First-principles data

Task: estimate the DFT-r2SCAN result for the (01-18) Fe3 Gd2 Ni7 surface (space group R3m).
Answer: surface energy γ 1.85 J/m2

Q: What does DFT-r2SCAN give for the (102) surface of LiSrSb (space group Pnma) (remark: perhaps lowered by a distortion)?
A: The surface energy γ is 0.65 J/m2.

Task: estimate the DFT-r2SCAN result for the (10-13) C36 NbZn2 surface.
Answer: surface energy γ 2.18 J/m2

Q: What does DFT-r2SCAN give for the (100) surface of TmZrGa4 (space group C2/m)?
A: The surface energy γ is 1.23 J/m2.

Q: What does DFT-r2SCAN give for the (100) Ba1 Bi1 Ge1 Pt2 surface (space group P21/m) (d_slab = 19.1 Å)?
A: The surface energy γ is 0.63 J/m2.

Q: What does DFT (LDA) give for the (100) Al1 O6 Ta2 surface (space group P42/mnm) (d_slab = 7.0 Å) (remark: doubtful: it includes the strain energy of another functional's geometry)?
A: The surface energy γ is 1.47 J/m2.

Q: What does DFT-r2SCAN give for the (111) P2 S6 Ti1 surface (space group Fdd2)?
A: The surface energy γ is 0.17 J/m2.

Q: What does DFT-r2SCAN give for the (10-3) Ca4 Nb2 O9 surface (space group P21/c) (top layer O, then CaNb2O4)?
A: The surface energy γ is 0.99 J/m2.